Calculated properties

At the PBEsol level, rhombohedral Y3ScO6 (No. 146) shows a unit cell volume (hexagonal axes, 30 atoms) of 405.5 Å³. According to GFN1-xTB (tight binding), Ga3AlAsP2Sb (Amm2) has a unit cell volume (32 atoms) of 758.9 Å³. According to r2SCAN+U, LiMnVF6 (P42nm) has a unit cell volume of 209.7 Å³ and a number of atoms in the cell of 18. According to r²SCAN, tetragonal LaPt2As2 (No. 129) has a unit cell volume (Z = 2) of 198.2 Å³. At the r²SCAN level, orthorhombic Ca2Ga3 (No. 43) shows a unit cell volume (40 atoms) of 911.6 Å³. At the rigid-ion Morse (force field) level, tetragonal ZrTiO4 (No. 141) shows a unit cell volume of 296.5 Å³, a number of atoms in the cell of 24 and a volume per atom of 12.36 Å³. According to r2SCAN+SOC, rhombohedral HfZrCN (No. 160) has a unit cell volume (hexagonal axes) of 147.7 Å³ and a number of formula units Z of 3. According to PBEsol, rhombohedral V2WNb2 (No. 166) has a unit cell volume (hexagonal axes) of 229.0 Å³ and a number of atoms in the cell of 15. According to LDA, full-Heusler Ba2AuSb has a unit cell volume (Z = 4) of 518.3 Å³ and a volume per atom of 32.40 Å³. At the OFR2 level, tetragonal KMg4PAs2 (No. 123) shows a unit cell volume of 191.9 Å³, a number of atoms in the cell of 8 and a volume per atom of 23.99 Å³. According to WC, CuCNS (P63mc) has a unit cell volume of 134.1 Å³ and a number of atoms in the cell of 8. At the GFN1-xTB (tight binding) level, BP (P63/mmc) (remark: doubtful: it relaxed to a cell whose proportions differ from the given one's by over 8%) shows a unit cell volume (Z = 2) of 42.64 Å³. According to LDA, Sr2ZrRuO6 (P4/mbm) has a unit cell volume of 247.2 Å³ and a number of formula units Z of 2. At the HSE06 level, hexagonal EuSi2 (No. 191) (remark: not the ground state; doubtful: it relaxed to a cell whose proportions differ from the given one's by over 8%) shows a unit cell volume of 63.15 Å³ and a number of formula units Z of 1. According to PBEsol, monoclinic SnO2 (No. 4) has a unit cell volume (Z = 4) of 260.0 Å³. At the r²SCAN level, Sr3Sm2PuN6 (C2/m) shows a unit cell volume of 400.1 Å³, a number of formula units Z of 2 and a volume per atom of 16.67 Å³. At the r2SCAN+U level, Ba2Cu(AsO4)2 (P-1) shows a unit cell volume of 198.9 Å³ and a number of formula units Z of 1. At the TM level, tetragonal SrGeN2 (No. 122) shows a unit cell volume of 227.7 Å³, a number of atoms in the cell of 16 and a volume per atom of 14.23 Å³. According to r²SCAN, orthorhombic InSb (No. 51) has a unit cell volume (4 atoms) of 111.8 Å³ and a volume per atom of 27.96 Å³. At the r2SCAN+rVV10 level, Cu2CTe3 (P1) shows a unit cell volume of 1608 Å³, a number of atoms in the cell of 72 and a volume per atom of 22.33 Å³. At the SevenNet-0 (machine-learned potential) level, NiCoSi2 (P21) shows a unit cell volume of 89.21 Å³ and a number of formula units Z of 2. According to PBEsol, cubic YNiSb (No. 216) has a unit cell volume (Z = 4) of 246.7 Å³ and a volume per atom of 20.56 Å³. At the r²SCAN level, Ta2NbPd8 (C2/m) shows a unit cell volume (22 atoms) of 342.1 Å³ and a volume per atom of 15.55 Å³. At the r²SCAN level, orthorhombic SrGeSe2 (No. 26) shows a unit cell volume of 210.9 Å³ and a number of formula units Z of 2.